{"compound": "YInOSe2", "space_group": "P4/nmm, #129", "method": "MACE-MPA-0 (machine-learned potential)", "remark": "without LO-TO splitting", "highest Γ-point phonon frequency [cm⁻¹]": 452}
{"compound": "BeZnSn2As4(100) slab", "space_group": "I-4, #82", "system": "11.4 Å film", "method": "HISS+SOC", "calculated energy gap [eV]": 1.5}